Calculated properties

At the r²SCAN+U level, Ni3Mo2O8(TeO3) (C2/m, monoclinic) shows a magnetic moment of 0.00 μB per formula unit. At the rVV10 level, CuF2 (cupric fluoride) (Pbca, orthorhombic) (remark: not the ground state) shows a magnetic moment of 1.00 μB per formula unit. At the optB88-vdW level, Ca3FeNb2O9 (P-3m1, trigonal) shows a magnetic moment of 0.00 μB per formula unit. According to r²SCANh, CaMn2O4 marokite (remark: in its own antiferromagnetic order) has a magnetic moment of 0.00 μB per formula unit. At the DFT (r2SCAN) level, Cu2MnGa (Fm-3m) shows a magnetic moment of 3.93 μB per formula unit. According to r²SCAN+U+rVV10, CuCrO2 (P63/mmc) has a magnetic moment of 0.00 μB per formula unit. According to DFT (PBEsol), CoPt3Cu3 (Imm2, orthorhombic) (remark: another spin order may be lower) has a magnetic moment of 2.10 μB per formula unit. At the DFT (PBE) level, Hf9V4As (P63/mmc, hexagonal) shows a magnetic moment of 0.00 μB per formula unit. At the r²SCAN+D3(BJ) level, BaSrTiRuO6 (F-43m) (remark: another spin order may be lower) shows a magnetic moment of 2.0 μB per formula unit. According to N12, Fe3CoPd4 (P4/mmm, tetragonal) (remark: another spin order may be lower) has a magnetic moment of 11.59 μB per formula unit. According to r²SCAN+rVV10, LaBiO4 (C2/c, monoclinic) has a magnetic moment of 0.00 μB per formula unit. At the HSE12s level, HfFe2Ni3 (Imm2) (remark: doubtful: the cell isn't fully relaxed; another spin order may be lower) shows a magnetic moment of 8.48 μB per formula unit. According to hybrid DFT (HSE06), AgZn2AuO4 (C2/m, monoclinic) has a magnetic moment of 0.00 μB per formula unit. At the r²SCAN+U level, Sc16W7O46 (C2/m, monoclinic) (remark: the magnetic order is undecided) shows a magnetic moment of 2.00 μB per formula unit. At the DFT (r2SCAN) level, Ba2FeTiO6 (I4/mmm) shows a magnetic moment of 0.00 μB per formula unit. At the DFT (r2SCAN) level, NaPd6Zn2 (P42/mnm, tetragonal) shows a magnetic moment of 0.00 μB per formula unit.